First-principles data

Hf3N (space group R-3c) | DFT (r2SCAN) | unit cell volume (hexagonal axes): 416.2 Å³ | number of formula units Z: 6